{"compound": "orthorhombic Fe2Pd6Sb", "space_group": "Fmmm, no. 69", "method": "r2SCAN", "Sb 5p orbital occupancy per atom": 3.4, "occupied Sb 5p band centre relative to E_F [eV]": -4.72}